PtBi<sub>6</sub>Te<sub>2</sub> (#164)
functional: r2SCAN+D4
net magnetization: 0.00 Bohr magnetons per atom

MnCr<sub>2</sub>VTe<sub>6</sub> (#148)
functional: r²SCAN
net magnetization: 1.21 Bohr magnetons per atom

PuSe2 (P4/nmm)
functional: r²SCAN
net magnetization: 1.66 Bohr magnetons per atom

SnTa2MoSe3S3 (P63)
functional: r²SCAN
net magnetization: 0.00 Bohr magnetons per atom

Sc<sub>4</sub>V<sub>2</sub>O<sub>9</sub> (#165)
functional: r2SCAN+U
net magnetization: 0.00 Bohr magnetons per atom

Ta4Mn3Fe (Pmmm)
functional: r²SCAN
net magnetization: 0.10 Bohr magnetons per atom

FeRh2In (P4/mmm), -1.5% uniaxial strain along [100]
functional: HSE
net magnetization: 1.28 Bohr magnetons per atom

CaCo2B2N (I4/mmm)
functional: GGA-PBEsol
net magnetization: 0.06 Bohr magnetons per atom

Sc5SbS4 (Immm)
functional: r²SCAN
net magnetization: 0.00 Bohr magnetons per atom

Ti<sub>2</sub>FeIr<sub>2</sub>PdAl<sub>2</sub> (#115)
functional: r2SCAN-L
net magnetization: 0.08 Bohr magnetons per atom

LaCe<sub>3</sub>B<sub>24</sub> (#123)
functional: r²SCAN
net magnetization: 0.12 Bohr magnetons per atom

MgNb2N3 (P63/mcm)
functional: GGA-PBEsol
net magnetization: 0.00 Bohr magnetons per atom

CrO<sub>2</sub> (#87)
functional: r²SCAN
net magnetization: 0.67 Bohr magnetons per atom
experiment: CrO2 (rutile, P42/mnm): saturation moment per atom 0.69 μB

CuInTe<sub>2</sub> (#122)
functional: r²SCAN
net magnetization: 0.00 Bohr magnetons per atom

Hf<sub>2</sub>Zr<sub>6</sub>Fe (#189)
functional: r²SCAN
net magnetization: 0.00 Bohr magnetons per atom

Ba<sub>2</sub>HfS<sub>4</sub> (#139)
functional: r2SCAN+rVV10
net magnetization: 0.00 Bohr magnetons per atom